Formula & Space group & System & Method & Result \\
\hline
rhombohedral BaO9Re2Sr2 & #166 & - & DFT-r2SCAN & 5p orbital population per Ba atom (occupied states) 5.9; Ba 5p-band center vs. EF (occupied states) -12.29 eV; 5d orbital population per Re atom (occupied states) 4.1; Re 5d-band center vs. EF (occupied states) -6.30 eV; 2p orbital population per O atom (occupied states) 4.9; O 2p-band center vs. EF (occupied states) -4.77 eV \\
orthorhombic CdGeHgO4 & #63 & - & DFT-r2SCAN & mean net atomic charge of Hg from Bader analysis 1.05 e; mean net atomic charge of Cd from Bader analysis 1.39 e; mean net atomic charge of Ge from Bader analysis 2.42 e; mean net atomic charge of O from Bader analysis -1.22 e \\
Ti4InN2S & P-6m2 & - & SevenNet-l3i5 (machine-learned potential) & incompressibility 167 GPa \\
tetragonal Al4CN2O & #121 & hole carriers & HSE06 with spin–orbit coupling & absolute Seebeck coefficient S(T = 300 K) at doping level N = 1e+18 cm⁻³ 593 μV/K; absolute Seebeck coefficient S(T = 300 K) at doping level N = 1e+19 cm⁻³ 396 μV/K; absolute Seebeck coefficient S(T = 300 K) at doping level N = 1e+20 cm⁻³ 205 μV/K; absolute Seebeck coefficient S(T = 300 K) at doping level N = 1e+21 cm⁻³ 64 μV/K \\
Cu2Zn0.25Fe0.75SiS4 & Pmn21 & random alloy & DFT-r2SCAN & cell volume per atom 18 Å3/atom \\
Ba2CuF6 & I4/mmm & - & GW (G0W0@r2SCAN) & Z_VBM 0.66; Z_CBM 0.62 \\
orthorhombic S3SnZr & #62 & tin on the zirconium site & r2SCAN+rVV10 with HSE06 band edges & zero-phonon transition energy for hole capture by the q = -1 defect 1.24 eV; relaxation energy for hole capture in charge state -1 0.36 eV; average vibrational quantum for hole capture by a center of charge -1 28 meV; HR factor S, lower limit (h⁺ capture, charge state -1) 13.0; classical barrier for nonradiative hole capture in charge state -1 0.52 eV; luminescence band maximum for radiative capture of a hole by the defect with charge -1 0.87 eV \\
tetragonal FSbSrTe2 & #129 & - & r2SCAN+rVV10 & bulk modulus B 43.1 GPa \\